First-principles data

## LaAu2Ga2 (I4/mmm, No. 139)
DFT (r2SCAN) results
energy above the hull (EAH): 32 meV/atom
cohesive energy per atom: 4.02 eV/atom
DOS(EF): 0.42 per eV per atom
bare linear specific-heat coefficient γb: 4.95 mJ/(mol K²)
calculated density: 10.58 g/cm3
ΔHf (incl. SOC): -0.759 eV/atom

## amorphous Ta52Zn19Ti17Ge12 oxide
r²SCAN+rVV10 results
remark: a learned potential made the glass
phonon entropy at 300 K: 2.41 k_B per atom
zero-point energy: 71.5 meV/atom

## Mg7In6 (R-3m, No. 166)
DFT (r2SCAN) results
energy above the hull (EAH): 120 meV/atom
cohesive energy per atom: 2.04 eV/atom
DOS(EF): 0.41 per eV per atom
bare linear specific-heat coefficient γb: 12.5 mJ/(mol K²)
calculated density: 4.60 g/cm3

## (010)-oriented Hf2NbVN4 surface (Cm, No. 8), film 4.7 angstroms in thickness
PBEsol+DMFT results
electronic heat capacity coefficient: 16.848 mJ/(mol K²)

## ordered Sn0.5Ge0.5O2 (Pbcn, No. 60)
PET-MAD, harmonic, at constant volume, on a structure that the potential relaxed and DFT didn't results
MLIP harmonic CV(298 K): 52.8 J/(mol K)

## TiAuAl2 (P4/mmm, No. 123)
PBEsol+DMFT results
electronic heat capacity coefficient: 5.312 mJ/(mol K²)

## HfTaWMo (Pm, No. 6)
PBEsol+DMFT results
electronic heat capacity coefficient: 9.824 mJ/(mol K²)

## Ba3RhPd (P21/m)
DFT (r2SCAN) results
energy above the hull (EAH): 50 meV/atom
cohesive energy per atom: 3.45 eV/atom
DOS(EF): 0.58 per eV per atom
bare linear specific-heat coefficient γb: 6.85 mJ/(mol K²)
calculated density: 6.01 g/cm3

## Hf4Nb2Sn3C3 (C2/c, No. 15)
DFT (r2SCAN) results
energy above the hull (EAH): 8 meV/atom
cohesive energy per atom: 6.63 eV/atom
DOS(EF): 0.37 per eV per atom
bare linear specific-heat coefficient γb: 10.4 mJ/(mol K²)
calculated density: 10.7 g/cm3
ΔHf (incl. SOC): -0.718 eV/atom

## Ba2ScGaSe5 (Cmc2_1, No. 36)
r²SCAN+rVV10 results
isochoric heat capacity CV at T = 50 K: 90.9 J/(mol K)
isochoric heat capacity CV at T = 100 K: 163.8 J/(mol K)
isochoric heat capacity CV at T = 200 K: 205.2 J/(mol K)
isochoric heat capacity CV at T = 298 K: 215.1 J/(mol K)
isochoric heat capacity CV at T = 600 K: 222.3 J/(mol K)
isochoric heat capacity CV at T = 1000 K: 223.2 J/(mol K)

## V3Cr2Mn (P4/mmm)
DFT (r2SCAN) results
energy above the hull (EAH): 15 meV/atom
cohesive energy per atom: 4.10 eV/atom
DOS(EF): 0.71 per eV per atom
bare linear specific-heat coefficient γb: 10.08 mJ/(mol K²)
calculated density: 6.78 g/cm3

## AlTe (P63/mmc)
r²SCAN+rVV10 results
lattice vibrational entropy at 50 K: 11.4 J/(mol K)
lattice vibrational entropy at 100 K: 27.4 J/(mol K)
lattice vibrational entropy at 200 K: 52.6 J/(mol K)
lattice vibrational entropy at 298 K: 70.0 J/(mol K)
lattice vibrational entropy at 600 K: 103.4 J/(mol K)
lattice vibrational entropy at 1000 K: 128.4 J/(mol K)

## Ni3Sb (Pm-3m)
PBEsol+DMFT results
electronic heat capacity coefficient: 16.056 mJ/(mol K²)

## pentahydrite (MgSO4·5H2O)
r²SCAN+rVV10 results
lattice vibrational entropy at 50 K: 19 J/(mol K)
lattice vibrational entropy at 100 K: 69 J/(mol K)
lattice vibrational entropy at 200 K: 174 J/(mol K)
lattice vibrational entropy at 298 K: 269 J/(mol K)
lattice vibrational entropy at 600 K: 489 J/(mol K)
lattice vibrational entropy at 1000 K: 691 J/(mol K)

## Ta3Mo2Ir (Cmmm, No. 65)
DFT (r2SCAN) results
energy above the hull (EAH): 0.0 meV/atom
cohesive energy per atom: 7.46 eV/atom
DOS(EF): 0.36 per eV per atom
bare linear specific-heat coefficient γb: 5.10 mJ/(mol K²)
calculated density: 15.63 g/cm3
ΔHf (incl. SOC): -0.430 eV/atom

## HgBiAs (Cmcm, No. 63)
r²SCAN+rVV10 results
energy above the hull (EAH): 74 meV/atom
cohesive energy per atom: 2.07 eV/atom
DOS(EF): 0.32 per eV per atom
bare linear specific-heat coefficient γb: 2.25 mJ/(mol K²)
calculated density: 10.15 g/cm3
ΔHf (incl. SOC): 0.070 eV/atom

## Y3RhGe3 (C2/m, No. 12)
DFT (r2SCAN) results
energy above the hull (EAH): 2 meV/atom
cohesive energy per atom: 5.22 eV/atom
DOS(EF): 0.45 per eV per atom
bare linear specific-heat coefficient γb: 7.42 mJ/(mol K²)
calculated density: 6.57 g/cm3

## AuGaS2 (Cc)
DFT (r2SCAN) results
isochoric heat capacity CV at T = 50 K: 32.8 J/(mol K)
isochoric heat capacity CV at T = 100 K: 56.0 J/(mol K)
isochoric heat capacity CV at T = 200 K: 81.2 J/(mol K)
isochoric heat capacity CV at T = 298 K: 90.4 J/(mol K)
isochoric heat capacity CV at T = 600 K: 97.2 J/(mol K)
isochoric heat capacity CV at T = 1000 K: 98.8 J/(mol K)

## BaZnO2 (Pnma, No. 62)
DFT (r2SCAN) results
lattice vibrational entropy at 50 K: 12.0 J/(mol K)
lattice vibrational entropy at 100 K: 36.4 J/(mol K)
lattice vibrational entropy at 200 K: 80.0 J/(mol K)
lattice vibrational entropy at 298 K: 112.4 J/(mol K)
lattice vibrational entropy at 600 K: 176.8 J/(mol K)
lattice vibrational entropy at 1000 K: 226.8 J/(mol K)

## AcPuSe2 (R-3m, No. 166)
r²SCAN+rVV10 results
energy above the hull (EAH): 13 meV/atom
cohesive energy per atom: 5.26 eV/atom
DOS(EF): 0.78 per eV per atom
bare linear specific-heat coefficient γb: 7.36 mJ/(mol K²)
calculated density: 9.19 g/cm3
ΔHf (incl. SOC): -1.981 eV/atom

## (111)-oriented Ti6Al2C surface (Fm-3m, No. 225), film 9.4 angstroms in thickness
PBEsol+DMFT results
electronic heat capacity coefficient: 41.301 mJ/(mol K²)

## helvite (Be3Mn4Si3O12S)
r²SCAN+U results
isochoric heat capacity CV at T = 50 K: 48 J/(mol K)
isochoric heat capacity CV at T = 100 K: 140 J/(mol K)
isochoric heat capacity CV at T = 200 K: 281 J/(mol K)
isochoric heat capacity CV at T = 298 K: 373 J/(mol K)
isochoric heat capacity CV at T = 600 K: 501 J/(mol K)
isochoric heat capacity CV at T = 1000 K: 545 J/(mol K)

## Y2NiAl4Ge2 (I4/mmm)
DFT (r2SCAN) results
energy above the hull (EAH): 0.0 meV/atom
cohesive energy per atom: 4.58 eV/atom
DOS(EF): 0.33 per eV per atom
bare linear specific-heat coefficient γb: 6.93 mJ/(mol K²)
calculated density: 4.93 g/cm3

## Li2NiO2 (Immm, No. 71)
r²SCAN+U results
lattice vibrational entropy at 50 K: 2.0 J/(mol K)
lattice vibrational entropy at 100 K: 10.5 J/(mol K)
lattice vibrational entropy at 200 K: 40.0 J/(mol K)
lattice vibrational entropy at 298 K: 70.5 J/(mol K)
lattice vibrational entropy at 600 K: 142.5 J/(mol K)
lattice vibrational entropy at 1000 K: 202.5 J/(mol K)

## Pd15PtCu4 (P4/mmm, No. 123)
DFT (r2SCAN) results
energy above the hull (EAH): 8 meV/atom
cohesive energy per atom: 4.19 eV/atom
DOS(EF): 1.12 per eV per atom
bare linear specific-heat coefficient γb: 53.0 mJ/(mol K²)
calculated density: 11.86 g/cm3
ΔHf (incl. SOC): -0.051 eV/atom

## MnCr2O8 (P-3, No. 147)
r²SCAN+U+rVV10 results
lattice vibrational entropy at 50 K: 13 J/(mol K)
lattice vibrational entropy at 100 K: 47 J/(mol K)
lattice vibrational entropy at 200 K: 125 J/(mol K)
lattice vibrational entropy at 298 K: 194 J/(mol K)
lattice vibrational entropy at 600 K: 348 J/(mol K)
lattice vibrational entropy at 1000 K: 477 J/(mol K)

## In7Sn3 (C2/m)
DFT (r2SCAN) results
cohesive energy per atom: 2.60 eV/atom
DOS(EF): 0.41 per eV per atom
bare linear specific-heat coefficient γb: 9.8 mJ/(mol K²)
calculated density: 6.87 g/cm3
ΔHf (incl. SOC): 0.060 eV/atom

## ScCoIr2Ga4 (R-3m, No. 166)
DFT (r2SCAN) results
energy above the hull (EAH): 104 meV/atom
cohesive energy per atom: 4.79 eV/atom
DOS(EF): 0.48 per eV per atom
bare linear specific-heat coefficient γb: 9.12 mJ/(mol K²)
calculated density: 10.67 g/cm3
ΔHf (incl. SOC): -0.488 eV/atom

## Pd5Te (C2/m, No. 12)
DFT (r2SCAN) results
energy above the hull (EAH): 21 meV/atom
cohesive energy per atom: 3.98 eV/atom
DOS(EF): 0.67 per eV per atom
bare linear specific-heat coefficient γb: 9.48 mJ/(mol K²)
calculated density: 11.3 g/cm3
ΔHf (incl. SOC): -0.178 eV/atom

## Zr6CuAl (I4/mmm, No. 139)
DFT (r2SCAN) results
energy above the hull (EAH): 91 meV/atom
cohesive energy per atom: 5.31 eV/atom
DOS(EF): 0.99 per eV per atom
bare linear specific-heat coefficient γb: 18.64 mJ/(mol K²)
calculated density: 6.29 g/cm3

## Ba3Rh2In (P21/c)
DFT (r2SCAN) results
energy above the hull (EAH): 38 meV/atom
cohesive energy per atom: 3.57 eV/atom
DOS(EF): 0.47 per eV per atom
bare linear specific-heat coefficient γb: 6.60 mJ/(mol K²)
calculated density: 6.11 g/cm3

## Zr3NiO (Cmcm, No. 63)
PBEsol+DMFT results
electronic heat capacity coefficient: 8.710 mJ/(mol K²)